Simulation summary

[r2SCAN] YAgAl [Imm2]: single-crystal elastic constant C44 = 43.3 GPa, single-crystal elastic constant C55 = 56.0 GPa, single-crystal elastic constant C66 = 41.7 GPa
[r2SCAN] ScAuGa2 [P4/mmm]: single-crystal elastic constant C11 = 160 GPa, single-crystal elastic constant C12 = 81.0 GPa, single-crystal elastic constant C13 = 69.8 GPa, single-crystal elastic constant C33 = 163 GPa, single-crystal elastic constant C44 = 52.8 GPa, single-crystal elastic constant C66 = 54.5 GPa
[r2SCAN] Ti2MoC2 [C2/m]: single-crystal elastic constant C44 = 83.8 GPa, single-crystal elastic constant C55 = 89.7 GPa, single-crystal elastic constant C66 = 105 GPa, single-crystal elastic constant C15 = 75.9 GPa, single-crystal elastic constant C25 = 47.0 GPa, single-crystal elastic constant C35 = -3.6 GPa
[r2SCAN] TaNb2Ir [P4_2/mmc]: single-crystal elastic constant C11 = 471 GPa, single-crystal elastic constant C12 = 133 GPa, single-crystal elastic constant C13 = 123 GPa, single-crystal elastic constant C33 = 479 GPa, single-crystal elastic constant C44 = 90.8 GPa, single-crystal elastic constant C66 = 94.5 GPa
[r2SCAN] Na2Ca4ZrNbSi4O17F [P2_1]: single-crystal elastic constant C11 = 211 GPa, single-crystal elastic constant C12 = 56.4 GPa, single-crystal elastic constant C13 = 70.5 GPa, single-crystal elastic constant C22 = 183 GPa, single-crystal elastic constant C23 = 69.3 GPa, single-crystal elastic constant C33 = 174 GPa
[r2SCAN] LiSAF (LiSAF): single-crystal elastic constant C11 = 106 GPa, single-crystal elastic constant C12 = 40.5 GPa, single-crystal elastic constant C13 = 48.8 GPa, single-crystal elastic constant C33 = 105 GPa, single-crystal elastic constant C44 = 45.8 GPa, single-crystal elastic constant C15 = 20.8 GPa
[r2SCAN] LaScGe2O7 [C2]: single-crystal elastic constant C46 = 21.4 GPa
[r2SCAN] Cu2PdO4 [P-1]: single-crystal elastic constant C45 = -9.2 GPa, single-crystal elastic constant C46 = -0.9 GPa, single-crystal elastic constant C56 = -5.4 GPa
[r2SCAN] InAlP2 [P-4m2]: single-crystal elastic constant C11 = 145 GPa, single-crystal elastic constant C12 = 33.8 GPa, single-crystal elastic constant C13 = 60.4 GPa, single-crystal elastic constant C33 = 114 GPa, single-crystal elastic constant C44 = 54.1 GPa, single-crystal elastic constant C66 = 28.4 GPa
[r2SCAN] Ca2YZn6 [P6/mmm]: single-crystal elastic constant C11 = 101 GPa, single-crystal elastic constant C12 = 49.4 GPa, single-crystal elastic constant C13 = 44.0 GPa, single-crystal elastic constant C33 = 49.8 GPa, single-crystal elastic constant C44 = 33.3 GPa
[r2SCAN+rVV10] Ba3SrLa2Te6 [C2/m]: single-crystal elastic constant C46 = 16.4 GPa
[r2SCAN+rVV10] AgInTeSe [I2_12_12_1]: single-crystal elastic constant C44 = 17.5 GPa, single-crystal elastic constant C55 = 17.6 GPa, single-crystal elastic constant C66 = 19.8 GPa